TlSH (Cmcm); r²SCANh; volume of the unit cell (12 atoms): 268.2 Å³
Ti3Ag2NiGaAl2 (Amm2, no. 38); r²SCAN; volume of the unit cell: 279.8 Å³; number of atoms in the cell: 18
MgAu2SiSe4 (I-42m, no. 121); GGA-PBEsol; volume of the unit cell (16 atoms): 389.8 Å³
rock-salt cesium chloride; r²SCAN; volume of the unit cell (Z = 4): 343.5 Å³
vanadium palladium silicide V2PdSi2 (Immm, no. 71); PET-OMAD-S (machine-learned potential); volume of the unit cell: 134.7 Å³; number of atoms in the cell: 10
Zr-Ga compound Zr2Ga (I4/mcm, no. 140); GGA-PBEsol; volume of the unit cell: 236.5 Å³; number of atoms in the cell: 12
Fe-Co-Pt compound Fe2Co3Pt3 (P-4m2, no. 115); RPBE; volume of the unit cell (8 atoms): 107.6 Å³; volume per atom: 13.45 Å³
BaSiClF5 (I4mm, no. 107); PET-MAD-S 1.6+D3(BJ) (machine-learned potential); volume of the unit cell: 340.5 Å³; number of atoms in the cell: 16
scheelite strontium tungstate (I41/a, no. 88); vdW-DF3-opt2; volume of the unit cell: 350.4 Å³; number of atoms in the cell: 24
Pd-Cu-Au compound PdCuAu6 (I4/mmm, no. 139); GGA-PBEsol (remark: doubtful: it relaxed to a cell whose proportions differ from the given one's by over 8%); volume of the unit cell: 256.1 Å³; number of formula units Z: 2
Hf-Ni-Ir-Sn compound HfNiIrSn (F-43m, no. 216); r²SCAN; volume of the unit cell: 260.8 Å³; number of formula units Z: 4
indium aluminum sulfide InAlS3 (R3c, no. 161); GGA-PBEsol; volume of the unit cell (hexagonal axes, 30 atoms): 577.4 Å³; volume per atom: 19.25 Å³
CsCl-type RuGa; PET-OMATPES (a learned potential that was trained on r²SCAN), at its own relaxed structure and not DFT's; volume of the unit cell (Z = 1): 27.02 Å³; volume per atom: 13.51 Å³
Ti-Al-Ir compound Ti2Al3Ir3 (R-3m, no. 166); BEEF-vdW; volume of the unit cell (hexagonal axes): 723.3 Å³; number of atoms in the cell: 48
barium copper silver oxide Ba4CuAgO8 (Cmmm, no. 65); MACE-MPA-0 (machine-learned potential); volume of the unit cell: 452.9 Å³; number of formula units Z: 2
Mg-Ru-In compound MgRuIn2 (Cmcm, no. 63); SevenNet-0 (machine-learned potential); volume of the unit cell (Z = 4): 321.3 Å³
cesium iron oxide Cs15Fe2O3 (P321, no. 150); r²SCAN; volume of the unit cell (20 atoms): 1905 Å³
TiHS (P-6m2, no. 187); r²SCAN; volume of the unit cell: 32.07 Å³; number of formula units Z: 1
La6As2Te3Se (C2/m); r²SCAN+rVV10; volume of the unit cell (24 atoms): 751.4 Å³; volume per atom: 31.31 Å³
Cd3Hg3Se2Te4 (Cm, no. 8); Stillinger-Weber (force field); volume of the unit cell (Z = 2): 760.8 Å³; volume per atom: 31.70 Å³
cadmium thorium molybdenum oxide CdThMo3O12 (P63/m, no. 176); HSE; volume of the unit cell (Z = 2): 548.4 Å³
rubidium holmium yttrium selenide Rb2HoYSe4 (P2/m, no. 10); r²SCAN+rVV10; volume of the unit cell (Z = 1): 239.4 Å³
La2O2Te (lanthanum oxytelluride) (I4/mmm, no. 139); r²SCAN0; volume of the unit cell: 222.9 Å³; number of atoms in the cell: 10
Ta2Mo2Ge3Si5 (Amm2, no. 38); MACE-MPA-0 (machine-learned potential); volume of the unit cell: 349.7 Å³; number of formula units Z: 2; volume per atom: 14.57 Å³